DFT results

Formula & Symmetry & Functional & Result \\
\hline
La4Ag2O & I4/mmm & PBEsol & cell volume V (Z = 2) 369.6 Å³ \\
PuPd$_{2}$ & Fd-3m & PBEsol & volume of the unit cell 434.5 Å³; number of atoms in the cell 24 \\
rock-salt CaSe & Fm-3m & PET-OMAD-S (machine-learned potential) & volume of the conventional unit cell 202.0 Å³; number of atoms in the cell 8 \\
InAl$_{3}$AsBi$_{3}$ & R3m & PBEsol & volume of the conventional unit cell (hexagonal axes) 741.9 Å³; number of atoms in the cell 24 \\
rhombohedral KNbO$_{3}$ & R3m & r2SCAN & volume of the conventional unit cell (hexagonal axes, 15 atoms) 195.2 Å³ \\
Li4CSe6O & P31m & PBE & volume of the unit cell 224.1 Å³; number of atoms in the cell 12; volume per atom 18.68 Å³ \\
K$_{2}$Li$_{4}$UO$_{6}$ & P-3m1 & PBEsol & unit-cell volume (Z = 1) 175.2 Å³ \\
monticellite (CaMgSiO4) & Pnma & PBE+D3 & unit cell volume 341.3 Å³; number of atoms in the cell 28 \\